Simulation summary

r2SCAN predicts that Mg3HgS4 in Pmn2_1, #31 has a highest phonon frequency of 413 cm-1, a highest longitudinal phonon frequency at gamma of 413 cm-1, a mean phonon frequency of 222 cm-1, a Debye temperature of the mean phonon frequency of 427 K, a widest phonon gap of 18 cm-1 and a zero point energy of 41.4 meV/atom. r2SCAN gives LaNiSb in F-43m a highest phonon frequency of 172 cm-1, a highest longitudinal phonon frequency at gamma of 167 cm-1, a mean phonon frequency of 114 cm-1, a Debye temperature of the mean phonon frequency of 218 K, a widest phonon gap of 0 cm-1 and a zero point energy of 21.1 meV/atom. r2SCAN+U predicts that SrNi2F8 in C2, #5 has a highest phonon frequency of 705 cm-1, a highest longitudinal phonon frequency at gamma of 692 cm-1, a mean phonon frequency of 299 cm-1, a Debye temperature of the mean phonon frequency of 574 K, a widest phonon gap of 39 cm-1 and a zero point energy of 55.6 meV/atom. r2SCAN predicts that CaMgAg in Pnma, #62 has a highest phonon frequency of 224 cm-1, a mean phonon frequency of 136 cm-1, a Debye temperature of the mean phonon frequency of 261 K, a widest phonon gap of 17 cm-1, a zero point energy of 25.3 meV/atom and an isochoric specific heat at 298 K of 0.417 J/(g K). r2SCAN+U predicts that AuCrF6 in R-3, #148 has a highest phonon frequency of 544 cm-1, a highest longitudinal phonon frequency at gamma of 544 cm-1, a mean phonon frequency of 284 cm-1, a Debye temperature of the mean phonon frequency of 545 K, a widest phonon gap of 19 cm-1 and a zero point energy of 52.8 meV/atom. r2SCAN gives CrSi2 in Fddd (remark: may be too low, without LO-TO splitting) a highest phonon frequency of 512 cm-1. Measurements on AlAs (sphalerite, F-43m) find a Debye temperature of 417 K. r2SCAN predicts that B8 aluminum arsenide has a highest phonon frequency of 410 cm-1, a mean phonon frequency of 188 cm-1, a Debye temperature of the mean phonon frequency of 362 K, a widest phonon gap of 0 cm-1, a zero point energy of 35.0 meV/atom and an isochoric specific heat at 298 K of 0.453 J/(g K). r2SCAN+U gives h-indium manganite in P6_3cm, #185 a highest phonon frequency of 732 cm-1, a mean phonon frequency of 347 cm-1, a Debye temperature of the mean phonon frequency of 666 K, a widest phonon gap of 0 cm-1, a zero point energy of 64.6 meV/atom and an isochoric specific heat at 298 K of 0.445 J/(g K).